Computed values

Q: What does r²SCAN+U give for Cd2 Mg1 Np1 O6 [P2_1/c, no. 14]?
A: The net magnetization is 0.095 T.

Q: What does r²SCAN+U give for Fr2NaTiF6 [C2/m]?
A: The net magnetization is 0.064 T.

Task: estimate the r2SCAN meta-GGA result for Ca2 Ir1 Ni3 [R-3m, no. 166].
Answer: net magnetization 0.037 T and spin polarisation at the Fermi level -24 %

Q: What does r2SCAN meta-GGA give for Cr3 Mg1 S8 V1 [R3m, no. 160]?
A: The net magnetization is 0.43 T.

Task: estimate the r2SCAN meta-GGA result for F8 Pb2 Rh1 [P-1, no. 2].
Answer: net magnetization 0.066 T

Q: What does r2SCAN meta-GGA give for Ca3 Mg1 [P6_3/mmc, no. 194]?
A: The net magnetization is 0.016 T and the spin polarisation at the Fermi level is 13 %.

Q: What does r²SCAN+U give for La2 Mn2 O7 [Fd-3m, no. 227]?
A: The net magnetization is 0.51 T.

Q: What does r2SCAN meta-GGA give for Ce2 P1 Pt8 [Amm2, no. 38]?
A: The net magnetization is 0.11 T and the spin polarisation at the Fermi level is 44 %.

Q: What does r2SCAN meta-GGA give for Al1 Hf1 Sc2 [P4/mmm, no. 123]?
A: The net magnetization is 0.23 T and the spin polarisation at the Fermi level is 0.0 %.

Q: What does r2SCAN meta-GGA give for Al1 In2 Sc9 [P4/mmm, no. 123]?
A: The net magnetization is 0.24 T and the spin polarisation at the Fermi level is 66 %.

Task: estimate the r2SCAN meta-GGA result for B1 Co14 Y2 [P4_2/mnm, no. 136].
Answer: net magnetization 1.19 T and spin polarisation at the Fermi level -58 %
As measured, it has a saturation magnetisation of 1 T (293 K).

Q: What does r2SCAN meta-GGA give for Cs2 K1 O7 Pa2 [I4/mmm, no. 139]?
A: The net magnetization is 0.039 T and the spin polarisation at the Fermi level is -40 %.